Compound, Space group, System, Theory, Remark, Result
Sr3CuFe2O9, P-3m1, -, r2SCAN+U, -, volume 11.4 Å³/atom
Ni2HfGa, Fm-3m, -, DFT-r2SCAN, -, "electrons per atom (filled shells, Ni 3d) 8.8; band centre from the Fermi level (filled shells, Ni 3d) -2.24 eV; electrons per atom (filled shells, Hf 5d) 3.2; band centre from the Fermi level (filled shells, Hf 5d) -3.13 eV; electrons per atom (filled shells, Ga 4s) 1.1; band centre from the Fermi level (filled shells, Ga 4s) -7.67 eV"
lithium hydrogen sulfate, P21/c, -, r2SCAN+rVV10, -, hole density of states mass 18 m_e; effective density of valence states at 300 K 2e+21 per cm³; distance to the next valence band 0.00 eV
Ga7N3As4, R3, -, DFT-PBEsol, -, formation energy -0.25 eV/atom
HfSSe on SnS, -, -, HSE06 with r2SCAN's spin-orbit shift, -, computed lower sheet's gap 2.126 eV; computed upper sheet's gap 1.411 eV
ordered ZnTe0.25Se0.5S0.25, I-42m, -, DFT-HSE06, -, computed least direct gap 2.41 eV; computed band gap with spin-orbit coupling 2.27 eV; computed least direct gap with spin-orbit coupling 2.27 eV
TlInSiF6, Fm-3m, -, r2SCAN+rVV10, -, bulk modulus 28 GPa
HfNi6Ge6, P6/mmm, -, GAM, -, density of states within about 0.4 eV of the Fermi level 0.588 states/eV per atom
MgCdSn2P4, I-4, -, DFT (LDA), -, computed smallest direct gap 0.888 eV
Ti3Pt2Si3, Cmcm, -, DFT-r2SCAN, -, permittivity at 633 nm (ε1) 2.4; permittivity at 633 nm (ε2) 21
Nb4O5, P42/nmc, "O 1s core level, reference: IrO2, in space group 136", DFT-r2SCAN, -, binding energy from the valence band top 530.49 eV; binding energy shift 0.49 eV; initial state part of the shift -0.18 eV; screening part of the shift 0.67 eV
Nb2Sn, I4/mmm, -, PBEsol + spin-orbit coupling, -, resistivity at 300 K 23.0 μΩ cm
CuMn2O6, P-31m, -, r2SCAN+U, -, site moments (Cu) -0.97 μB; site moments (Mn) 2.52 μB; site moments (O) -0.29 μB
ZnIn2SnP4, I-42m, Mg substituting for In, r2SCAN with HSE06 band edges, -, transition level above valence band (0/-1) 0.03 eV; transition level below conduction band (0/-1) 1.42 eV
ordered Zr2In0.5Ga0.5, C2/m, -, DFT-r2SCAN, -, formation energy -0.36 eV/atom
sodium tetrafluoroaluminate, Cmcm, -, DFT-r2SCAN, -, energy above hull 2 meV/atom; cohesive energy 4.98 eV/atom; density 2.95 g/cm³
BaB5O7N, P21, -, DFT-r2SCAN, -, Debye mean of the sound speeds 6.35 km/s; highest sound speed in any direction 9.67 km/s; lowest sound speed in any direction 5.40 km/s; acoustic impedance of a polycrystal 41.8 MRayl; least lattice thermal conductivity at 300 K by Cahill's model 1.78 W/(m K)
Ti5VRh6, P4/mmm, -, DFT-r2SCAN, -, bulk modulus 197 GPa
WFe2, Fd-3m, -, DFT-r2SCAN, -, absorption of a small sphere in water (400 to 700 nm) 9.3 μm²/μm³; absorption of a small sphere in water (700 to 1350 nm) 4.1 μm²/μm³
Ti6InBi, Amm2, "neutral Ti-on-In antisite, 32-atom cell, from the pure elements", PET-OMAD-S (machine-learned potential), -, formation energy 0.93 eV
V2ZnC, R3m, -, DFT-r2SCAN, -, elastic constant (C11) 320 GPa; elastic constant (C12) 115 GPa; elastic constant (C13) 100 GPa; elastic constant (C33) 291 GPa; elastic constant (C44) 97.8 GPa; elastic constant (C14) -12.3 GPa
beta-CsBiS2, P21/c, -, r2SCAN+rVV10 and r2SCAN, -, mean longitudinal polar phonon 22 meV
TaPd6Pt, I4/mmm, -, DFT-r2SCAN, -, computed band gap 0.00 eV
HfSnO4, P2/c, "temperature: 300, grain: 20", DFT-r2SCAN, -, lattice thermal conductivity along c at 300 K by the Boltzmann equation in r2SCAN 18.86 W/(m K)
ordered Zr0.75Ti0.25Mn2, P3m1, -, DFT-r2SCAN, -, shear modulus 81.0 GPa; Young's modulus 184 GPa; Poisson ratio 0.14; density 6.56 g/cm³; hydrostatic bulk modulus 84.1 GPa; universal anisotropy index 0.01
BaVOF4(100) surface, Fdd2, "terminated by OF (out of OF3) over 2 F (out of OF3) and Ba2V2F2, from the bulk band edges", r2SCAN+U, -, surface ionization energy 6.26 eV
CaO (100) with a PdAs2 (110) overlayer, -, -, r2SCAN+rVV10, this method failed a lab check: work of separation, work of separation 0.60 J/m²
C7H8O4, P21/c, -, r2SCAN+rVV10, -, energy above hull 335 meV/atom; cohesive energy 4.76 eV/atom; density 1.56 g/cm³
Zn3BiI3, Pm, -, DFT (LDA), -, computed smallest direct gap 0.191 eV
CsPb2TiCl8, P-1, -, r2SCAN+U+rVV10, -, hole mass (at 8° from the normal to the bc plane) 4.1 m_e; hole mass (at 9° from b) 8.9 m_e; hole mass (at 5° from the normal to the ab plane) 23 m_e
MgZn2WO6, R3, -, DFT-r2SCAN, -, largest Pockels coefficient 13.9 pm/V; largest n3r 136 pm/V; largest n3r over the permittivity along the field 3.87 pm/V
cesium strontium bromide(11-20) surface, R3c, thickness t = 8.4 Å, HSEsol, -, surface electron affinity 2.00 eV